Computed values

Li3RuO4 [P2/c], at 300 K; r2SCAN meta-GGA; lattice thermal conductivity 3.7 W/(m K); isotopically pure lattice thermal conductivity 3.7 W/(m K); lattice thermal conductivity in 100 nm grains 2.9 W/(m K); lattice thermal diffusivity 1.0 mm²/s; isochoric heat capacity 3.54 MJ/(m³ K); heat capacity weighted anharmonic linewidth percent of frequency 4.9
Ra2LuSbO6 [Fm-3m]; r2SCAN meta-GGA; calculated band gap 4.0 eV
sodium calcium phosphate (NaCaPO4) [Cmcm]; r2SCAN meta-GGA; nearest neighbours (P–O) 1.53 Å; nearest neighbours (Ca–O) 2.30 Å; nearest neighbours (Na–O) 2.35 Å
YAg2ScS4 [P2/m]; r2SCAN meta-GGA; hole mass (at 3° from [101]) 0.40 m_e; hole mass (along b) 0.45 m_e; hole mass (at 3° from [10−1]) 3.2 m_e
Be2Cd2ZnTe5 [R3m]; PET-OMat-S+D3(BJ) (machine-learned potential); lowest optical phonon at the zone centre (negative if imaginary) 24.12 cm⁻¹
BaIn4 [I4/mmm]; r2SCAN meta-GGA; energy of formation -0.5 eV/atom
CsCl-type LaTl [Pm-3m], (110) surface, 8.3 Å film; r2SCAN meta-GGA; surface energy 0.8 J/m2
RbYBeTe3 [Cmcm]; r²SCAN+rVV10; energy above hull 40 meV/atom; cohesive energy 3.98 eV/atom; density 4.77 g/cm³; formation energy with spin-orbit coupling -1.211 eV/atom
CoNi6Pd [P4/mmm]; r2SCAN meta-GGA; resistivity times mean free path along worst axis 8.02 ×10⁻¹⁶ Ω m²; spin polarisation of current 48 %
Rb3Bi2InS6 [C2/m]; r²SCAN shifted to the HSE06 gap + SOC; refractive index at 589 nm (perpendicular to the ab plane) 2.78; refractive index at 589 nm (along a) 3.23; refractive index at 589 nm (along b) 3.23
KDP-type ammonium dihydrogen arsenate, n-type carriers; r²SCAN + SOC; highest power factor over relaxation time (300 K) 3.0 ×10¹⁰ W/(m K² s); highest power factor over relaxation time (600 K) 8.3 ×10¹⁰ W/(m K² s); highest power factor over relaxation time (900 K) 15 ×10¹⁰ W/(m K² s)
cubic V (110) grown on cubic PtIn2 (110); r²SCAN+rVV10; work of separation 3.23 J/m²; shortest distance across 2.49 Å; contact potential 0.47 eV
LiMoO2(PO4) [P21/c], T/K = 300; r2SCAN meta-GGA; lattice thermal conductivity (a) 1.8 W/(m K); lattice thermal conductivity (b) 1.2 W/(m K); lattice thermal conductivity (c) 1.4 W/(m K)
Li3CoH6 [C2/m]; r2SCAN meta-GGA; field gradient Vzz (Co) -0.27 ×10²¹ V/m²; field gradient's asymmetry (Co) 0.97; quadrupole coupling size (Co) 2.73 MHz; highest NQR line (Co) 0.526 MHz
ZrCuGe2 [P4/nmm]; LDA (VWN); density of states within about 0.2 eV of the Fermi level 0.413 states/eV per atom
Pb2As2O7 [C2/m]; r2SCAN meta-GGA; electrons per atom (filled shells, As 4p) 1.2; band centre from the valence band top (filled shells, As 4p) -5.41 eV; electrons per atom (filled shells, O 2p) 5.0; band centre from the valence band top (filled shells, O 2p) -3.15 eV
beta-SrCN2 [R-3m], Sr vacancy, in the growth that favours it most; r²SCAN with HSE06 band edges (remark: further charges may be stable); formation energy with Fermi level in mid gap 3.97 eV
SrTb2Se4 [Pnma]; HSE06 hybrid DFT (remark: 4f levels left out); calculated least direct gap 2.19 eV; calculated band gap with spin-orbit coupling 2.11 eV
LaYIrO5 [Pnma]; r2SCAN meta-GGA; density 7.15 g/cm³; energy above competing phases 171 meV/atom; cohesive energy 6.25 eV/atom; states at Fermi level 0.24 per eV per atom
junction between β-(AlxGa1−x)2O3 (x = 0.375) and β-Al1.5In0.25Ga0.25O3 on β-Ga2O3(001); a dielectric-dependent hybrid + SOC; electron barrier from the first layer into the second 0.240 eV; calculated first layer's gap 5.714 eV; calculated second layer's gap 6.210 eV
Fe3PtAl4 [Pmmm]; r2SCAN meta-GGA; states at Fermi level with spin-orbit coupling 0.25 per eV per atom; cohesive energy with spin-orbit coupling 4.60 eV/atom
Sr2IrCu3Ga4 [P-4m2]; r2SCAN meta-GGA; elastic constant (C11) 118 GPa; elastic constant (C12) 34.9 GPa; elastic constant (C13) 68.9 GPa; elastic constant (C33) 104 GPa; elastic constant (C44) 45.7 GPa; elastic constant (C66) 20.0 GPa
Nb2V3Ga [R-3m]; r2SCAN meta-GGA; plasma frequency 3.83 eV; rms Fermi velocity 2.95 ×10⁵ m/s; resistivity times mean free path 10.5 ×10⁻¹⁶ Ω m²; lowest plasma frequency 3.82 eV; highest plasma frequency 3.84 eV; resistivity times mean free path along best axis 10.1 ×10⁻¹⁶ Ω m²
Zn2Ge2AsP3 [C2], Zn vacancy (V_Zn), in the growth regime where the defect forms most readily; r²SCAN with HSE06 band edges (remark: further charges may be stable); formation energy with Fermi level at valence band top (charge 0) 2.46 eV; formation energy with Fermi level at valence band top (charge -2) 3.28 eV